Calculated properties

Formula & Space group & Case & Functional & Remark & Result \\
\hline
Ba10CaY4Cu15O35 & P-1 & - & r2SCAN & - & calculated bandgap energy 0.00 eV \\
orthorhombic C$_{12}$H$_{8}$CdN$_{10}$S$_{2}$ & #41 & - & r²SCAN+rVV10 & - & 11 component of the elastic stiffness tensor in Voigt notation 35.5 GPa; 12 component of the elastic stiffness tensor in Voigt notation 6.2 GPa; 13 component of the elastic stiffness tensor in Voigt notation 18.4 GPa; 22 component of the elastic stiffness tensor in Voigt notation 18.5 GPa; 23 component of the elastic stiffness tensor in Voigt notation 7.5 GPa; 33 component of the elastic stiffness tensor in Voigt notation 26.4 GPa \\
monoclinic ordered PtSe$_{1.5}$Te$_{0.5}$ & #6 & neutral vacancy on the Pt sublattice ($\mathrm{V_{Pt}}$) (next to 4 Se and 2 Te), 24-atom supercell & r²SCAN+D3(BJ) & doubtful: the cell, or its vacuum, may be too small for this result & near-Fermi-level density of states (DOS, window half-width ≈ 0.4 eV) 0.326 states/eV per atom \\
trigonal BaCa$_{2}$S$_{3}$ & #164 & n-type carriers & HSE06 with spin–orbit coupling & - & Seebeck coefficient α for a doping density of 1e+18/cm³ at 600 K -591 uV/K; Seebeck coefficient α for a doping density of 1e+19/cm³ at 600 K -394 uV/K; Seebeck coefficient α for a doping density of 1e+20/cm³ at 600 K -204 uV/K; Seebeck coefficient α for a doping density of 1e+21/cm³ at 600 K -61 uV/K \\
tetragonal ZrMnPt$_{2}$ & #119 & - & PBEsol+DMFT & - & largest long-lived d-shell local moment in the paramagnetic state 3.526 μ_B; largest unscreened (instantaneous) d-shell local moment 3.684 μ_B \\
hexagonal Ca$_{3}$Ag$_{3}$As$_{2}$Sb & #189 & - & LAK & doubtful: it includes the strain energy of another functional's geometry & E$_{f}$ -0.75 eV per atom \\
monoclinic BiZnF$_{5}$ & #15 & - & r2SCAN & - & E$_{f}$ -2.54 eV per atom \\
rhombohedral HfSc$_{3}$Ru$_{6}$Ni$_{2}$ & #160 & - & r2SCAN & - & E$_{f}$ -0.43 eV per atom \\
monoclinic vanadium(III) bromide & #12 & spin polarization neglected & r2SCAN & doubtful: it includes the strain energy of another functional's geometry & energy relative to the solution obtained from ferromagnetic initial spins 1043 meV per V atom \\
CdP$_{2}$(110)/RbLuO$_{2}$(0001) junction & - & - & r²SCAN+rVV10 with HSE06 band edges & - & valence band step from RbLuO$_{2}$ to CdP$_{2}$ 0.167 eV; conduction band step from RbLuO$_{2}$ to CdP$_{2}$ -2.89 eV \\
Cs$_{2}$NaScH$_{6}$ & - & film with its surfaces parallel to the (110) planes, film thickness ~9 Å & HSE06 & - & calculated bandgap energy 3.92 eV \\
Ni5Al3 & Cmmm & +2% biaxial strain in the (100) plane & optB88-vdW & - & atomic volume 11.9 Å3/atom \\